First-principles data

Calculations on the W3Ta–a-HfO2 interface with r²SCAN with HSE06 band edges (remark: a learned potential made the glass; doubtful) yield a φ_Bp of 4.06 eV.
With r²SCAN+U+rVV10, we obtain for H6 N1 O6 P2 V1 (Cmc21) (remark: without LO-TO splitting) a highest-frequency Γ mode without LO–TO splitting of 3535 cm^-1.
Calculations on B2 Ca1 O6 Zr1 (R-3c) with PBEsol yield a static dielectric constant of 12.0.
With r²SCAN+rVV10, we obtain for C12H9ClN4OS (P-1) a carbon 2p occupation number per atom of 2.5, a DOS-weighted average of E − E_VBM over occupied C 2p states of -5.59 eV, a hydrogen 1s occupation number per atom of 0.6, a DOS-weighted average of E − E_VBM over occupied H 1s states of -6.66 eV, an oxygen 2p occupation number per atom of 4.6 and a DOS-weighted average of E − E_VBM over occupied O 2p states of -3.88 eV.
With r2SCAN, we obtain for Pd1 Sc1 Se3 Sr1 (Cmcm) a nearest-neighbour Pd–Se distance of 2.48 Å, a nearest-neighbour Sc–Se distance of 2.78 Å and a nearest-neighbour Sr–Se distance of 3.14 Å.
Calculations on In4Al2PSb5 (P3m1) (+3% biaxial strain in the (0001) plane) with r²SCAN+SOC yield a volume per atom of 33.0 Å3/atom.
Calculations on TaCoAs (Pnma) with r2SCAN yield a ρλ along the worst axis of 29.4 ×10⁻¹⁶ Ω m² and a degree of spin polarization of the current of 46 %.
Calculations on orthorhombic antiperovskite Ca3GeO (Pnma) with r²SCAN + spin-orbit coupling (remark: The undoped crystal's own electrons and holes change the coefficient by 10 μV/K or more up to 10¹⁸ per cm³ at 600 K and up to 10¹⁹ at 900 K, and the second set's often at heavier doping and lower temperature too. Those values hang on the gap, and on giving electrons and holes the same relaxation time. r2SCAN usually makes a gap too narrow. HSE06 gives these bands a gap of 0.65 eV) yield an intrinsic a-axis conductivity per unit relaxation time (σ_a/τ) at T = 300 K of 0.00073 ×10¹⁸ per Ω m s, an intrinsic a-axis conductivity per unit relaxation time (σ_a/τ) at T = 600 K of 0.094 ×10¹⁸ per Ω m s and an intrinsic a-axis conductivity per unit relaxation time (σ_a/τ) at T = 900 K of 0.62 ×10¹⁸ per Ω m s.
Calculations on amorphous Si29.5Ca13.9O23.8N32.8 with r²SCAN with HSE06's shift (remark: a learned potential made the glass) yield a calculated band gap energy by the Tauc method of 4.82 eV and a refractive index at 633 nm of 1.869.
Calculations on N on O's site in PdSeO3 (C2/m) (site 4i at 0.11 0 0.87, in equilibrium with the phases into which the crystal would decompose) with r²SCAN+rVV10 with HSE06 band edges yield a formation energy at the VBM for charge state 0 of 2.62 eV and a formation energy at the VBM for charge state -1 of 4.42 eV.
With HSE06, we obtain for Ge1 Hf2 Ni1 Si1 (C2/m) a calculated bandgap of 0.00 eV.
With r²SCAN+rVV10 with HSE06 band edges, we obtain for the Bi2MgO6(100)/monoclinic HfZrO4(001) [ferroelectric hafnia (100)] heterojunction a hole barrier from the film into the substrate of -0.382 eV and an electron barrier from the substrate into the film of -5.03 eV.
Calculations on Si on the Ga site in chalcopyrite GaAlN2 with HSE06 yield a transition level ε(+/0) measured from the VBM of 4.18 eV and a transition level ε(+/0) measured down from the CBM of 0.05 eV.
With r2SCAN, we obtain for SrGa6 (P4/mmm) a volume per atom of 20.8 Å3/atom.
With r2SCAN, we obtain for Ca2 Mn1 N3 (C2/c) (at 600 K) a median mean free path Λ of thermal energy carriers of 1.8 nm, a median heat-carrier speed of 2.8 km/s and a median τ_ph (heat carriers) of 0.66 ps.
Calculations on Au1 Ni4 Tm1 (F-43m) with r2SCAN yield a G of 77.2 GPa, a modulus of elasticity of 201 GPa, a Poisson's coefficient ν of 0.30, a density of 12.3 g/cm^3, an incompressibility K of 168 GPa and an elastic anisotropy (universal index) of 0.04.
With HSE06, we obtain for the (112) facet of Hg1 S2 Zn1 (P-4m2) (S termination above HgZn, from the bulk band edges) a CBM depth below vacuum of 4.72 eV.
With r²SCAN+rVV10, we obtain for a randomly substituted solid solution of SnSeTe (62.5% Te) (Pnma) a mean nearest-neighbour Sn–Se distance of 2.78 Å and a mean nearest-neighbour Sn–Te distance of 2.96 Å.
Calculations on In2As (P-3m1) with r²SCAN+rVV10 yield a Drude plasma frequency of 5.73 eV, an rms band velocity at the Fermi level of 10.3 ×10⁵ m/s, a ρ_0λ product of 16.8 ×10⁻¹⁶ Ω m², an ω_p,min of 4.85 eV, a maximum plasma energy ħω_p of 6.12 eV and a resistivity–mean free path product along the best axis of 15.4 ×10⁻¹⁶ Ω m².
Calculations on antisite Cd on the Ag sublattice in Ag2 Cd1 Si1 Te4 (I-42m) with r²SCAN+rVV10 with HSE06 band edges yield a transition level ε(+/0) measured from the VBM of 1.10 eV and a transition level ε(+/0) measured down from the CBM of 0.01 eV.
Calculations on Mn1 O4 Zn3 (P-43m) with rigid-ion Morse (force field) yield an isotropic shear modulus μ (Hill approximation) of 31.36 GPa, a Hill Young's modulus E_H of 87.23 GPa, a highest zone-center phonon frequency of the computed cell of 605.8 cm^-1, a ΔH_mix relative to ZnO (F-43m) and MnO (F-43m) of 5.907 meV atom⁻¹, a ν (Hill average) of 0.391 and a longitudinal wave velocity of the polycrystalline aggregate of 5.699 km/s.
Calculations on RbSr3ZnPAs2 (Pmm2) with mBEEF yield a volume per atom of 36.7 Å3/atom.
With r²SCAN+U, we obtain for Cr2 O8 Pa1 Sb1 (I-4m2) a mean atoms-in-molecules (AIM) charge on Cr of 1.99 e, a mean atoms-in-molecules (AIM) charge on Pa of 3.04 e, a mean atoms-in-molecules (AIM) charge on Sb of 2.18 e and a mean atoms-in-molecules (AIM) charge on O of -1.15 e.
Calculations on As2 Pd1 Zr2 (P63/mmc) with r2SCAN yield a volume per atom of 18.9 Å3/atom.